Calculated properties

Calculations on VWMn2 in P4/mmm with DFT-r2SCAN yield a density of states at the Fermi level with spin-orbit coupling of 0.76 per eV per atom and a cohesive energy E_c including the spin-orbit interaction of 4.63 eV per atom.
With DFT-r2SCAN, we obtain for NiBi2 in C2/m a density of states at the Fermi level with spin-orbit coupling of 0.48 per eV per atom.
With DFT-r2SCAN, we obtain for Hf2Nb4Al3C3 in C2/c a density of states at the Fermi level with spin-orbit coupling of 0.31 per eV per atom and a cohesive energy E_c including the spin-orbit interaction of 6.60 eV per atom.
With DFT-r2SCAN, we obtain for La2PtSn in Amm2 a density of states at the Fermi level with spin-orbit coupling of 0.40 per eV per atom.